{"compound": "Ni2Hf2Mg (100) surface", "space_group": "P4/mbm, #127", "system": "3.6 Å thin film", "method": "PBEsol+DMFT", "electronic specific-heat coefficient γ [mJ/(mol K²)]": 10.920}
{"compound": "a-(ZrO2)0.614(Ta2O5)0.136(TiO2)0.25", "method": "r2SCAN+rVV10", "remark": "a learned potential made the glass", "vibrational entropy at 300 K [k_B per atom]": 2.26, "E_ZPE [meV per atom]": 70.7}
{"compound": "TiHf2N", "space_group": "Immm, #71", "method": "PBEsol+DMFT", "electronic specific-heat coefficient γ [mJ/(mol K²)]": 5.312}
{"compound": "AgBiSbS4", "space_group": "Imma", "method": "r2SCAN+rVV10", "energy above the ground-state hull [meV per atom]": 70, "atomization energy per atom [eV/atom]": 3.22, "total density of states (TDOS) at EF [per eV per atom]": 0.41, "band value of the electronic specific heat coefficient [mJ/(mol K²)]": 6.72, "density [g/cc]": 5.46, "ΔEf with SOC [eV/atom]": -0.190}
{"compound": "Ga8Pt3La3", "space_group": "C2/m, #12", "method": "r2SCAN", "energy above the ground-state hull [meV per atom]": 91, "atomization energy per atom [eV/atom]": 4.54, "total density of states (TDOS) at EF [per eV per atom]": 0.39, "band value of the electronic specific heat coefficient [mJ/(mol K²)]": 12.7, "density [g/cc]": 9.44, "ΔEf with SOC [eV/atom]": -0.850}
{"compound": "B33 NiZr", "method": "PBEsol", "frequency of the lowest Γ-point optical mode (negative values denote imaginary frequencies) [cm⁻¹]": 119.6, "mean linear expansion coefficient α at 300 K [ppm/°C]": 8.277, "average Grüneisen parameter at 300 K": 1.492, "constant-pressure heat capacity (Cp) at 300 K [J/(mol K)]": 49.06, "S(298.15 K) [J/(mol K)]": 69.18}
{"compound": "RuFeVGe", "space_group": "F-43m, #216", "method": "r2SCAN", "energy above the ground-state hull [meV per atom]": 70, "atomization energy per atom [eV/atom]": 5.13, "total density of states (TDOS) at EF [per eV per atom]": 0.37, "band value of the electronic specific heat coefficient [mJ/(mol K²)]": 3.48, "density [g/cc]": 9.06}
{"compound": "La2MgZrO6", "space_group": "P21/c", "method": "r2SCAN", "CV at 50 K [J/(mol K)]": 34, "CV at 100 K [J/(mol K)]": 88, "CV at 200 K [J/(mol K)]": 166, "CV at 298 K [J/(mol K)]": 202, "CV at 600 K [J/(mol K)]": 236, "CV at 1000 K [J/(mol K)]": 244}
{"compound": "Mn2VSi", "space_group": "P4/mmm, #123", "method": "PBEsol+DMFT", "electronic specific-heat coefficient γ [mJ/(mol K²)]": 14.044}
{"compound": "GaNi6As", "space_group": "P4/mmm, #123", "method": "r2SCAN", "energy above the ground-state hull [meV per atom]": 27, "atomization energy per atom [eV/atom]": 4.43, "total density of states (TDOS) at EF [per eV per atom]": 0.55, "band value of the electronic specific heat coefficient [mJ/(mol K²)]": 10.32, "density [g/cc]": 9.31}
{"compound": "V4PdSe8", "space_group": "F-43m, #216", "method": "r2SCAN", "energy above the ground-state hull [meV per atom]": 60, "atomization energy per atom [eV/atom]": 4.10, "total density of states (TDOS) at EF [per eV per atom]": 0.60, "band value of the electronic specific heat coefficient [mJ/(mol K²)]": 18.5, "density [g/cc]": 5.78}
{"compound": "Ti2PtAl3", "space_group": "Cmmm", "system": "+4.5% shear strain between [100] and [010]", "method": "PBEsol+DMFT", "electronic specific-heat coefficient γ [mJ/(mol K²)]": 12.936}
{"compound": "Co2Zr8N", "space_group": "C2/m, #12", "system": "-2.4% strain applied along the [010] axis", "method": "PBEsol+DMFT", "electronic specific-heat coefficient γ [mJ/(mol K²)]": 26.63}
{"compound": "titanium silicocarbide MAX phase", "method": "PBEsol with the coupling to phonons", "Sommerfeld coefficient [mJ/(mol K²)]": 6.44, "measured": "Sommerfeld coefficient 5.208 mJ/(mol K²)"}
{"compound": "a-(SiO2)0.82(Al2O3)0.124(CaO)0.056", "method": "r2SCAN+rVV10", "remark": "a learned potential made the glass", "vibrational entropy at 300 K [k_B per atom]": 1.73, "E_ZPE [meV per atom]": 100}
{"compound": "ordered V3Sn0.5Ge0.5", "space_group": "Pm-3, #200", "method": "PBEsol+DMFT", "electronic specific-heat coefficient γ [mJ/(mol K²)]": 24.496}